{"formula": "LuIr3B2", "sg": "P6/mmm, hexagonal", "case": "(10-10) surface, outermost layer LuIr, subsurface B and, on the other side, outermost layer B, subsurface 2 Ir", "xc": "r2SCAN meta-GGA", "mean surface excess energy per unit area [J/m^2]": 2.26, "mean direction-averaged surface stress (tensile positive) [N/m]": 1.2}
{"formula": "ordered BeTe0.75Se0.25", "sg": "P-4m2, tetragonal", "case": "(001) surface, outermost layer a half-occupied layer of Be, subsurface Te, Be, Te, Be and Se and, on the other side, outermost layer a half-occupied layer of Be, subsurface Te, Be and Se", "xc": "r2SCAN meta-GGA", "mean surface excess energy per unit area [J/m^2]": 0.82, "lowest empty surface level below the bottom of the conduction band [eV]": 0.46, "mean direction-averaged surface stress (tensile positive) [N/m]": -0.8}
{"formula": "Ba3Gd2O7", "sg": "I4/mmm", "case": "(105) surface, ending in BaGd2O2 over Ba and, on the other side, ending in Ba over 5 O", "xc": "r2SCAN meta-GGA", "mean surface excess energy per unit area [J/m^2]": 0.71, "mean direction-averaged surface stress (tensile positive) [N/m]": 0.2}
{"formula": "Sb2F13", "sg": "P-1, triclinic", "case": "(012) surface, outermost layer F, subsurface F, Sb, F, F and F and, on the other side, outermost layer F, subsurface F, F, Sb, F, F, F and F", "xc": "r2SCAN+rVV10", "remark": "The work function lies outside the usual range, so it may be wrong", "mean surface excess energy per unit area [J/m^2]": 0.15, "mean direction-averaged surface stress (tensile positive) [N/m]": 0.0}
{"formula": "SrPd2Ge2", "sg": "I4/mmm", "case": "(101) surface, ending in Sr over Pd and, on the other side, ending in Pd over Ge", "xc": "r2SCAN meta-GGA", "mean surface excess energy per unit area [J/m^2]": 1.05, "mean direction-averaged surface stress (tensile positive) [N/m]": 0.8}
{"formula": "PuRh2Si2", "sg": "I4/mmm", "case": "(001) surface, ending in Pu over Si and, on the other side, ending in Si over 2 Rh", "xc": "r2SCAN meta-GGA", "mean surface excess energy per unit area [J/m^2]": 1.65, "mean direction-averaged surface stress (tensile positive) [N/m]": 0.5}
{"formula": "La3SnO3", "sg": "C2/m, monoclinic", "case": "(001) surface, outermost layer O, subsurface La and, on the other side, outermost layer Sn, subsurface La", "xc": "r2SCAN meta-GGA", "mean surface excess energy per unit area [J/m^2]": 0.90, "mean direction-averaged surface stress (tensile positive) [N/m]": 0.7}
{"formula": "CaYPd4In2", "sg": "P-6m2, hexagonal", "case": "(10-10) surface, outermost layer CaPd2, subsurface YPd2 and, on the other side, outermost layer 2 In, subsurface YPd2", "xc": "r2SCAN meta-GGA", "mean surface excess energy per unit area [J/m^2]": 1.20, "mean direction-averaged surface stress (tensile positive) [N/m]": 1.1}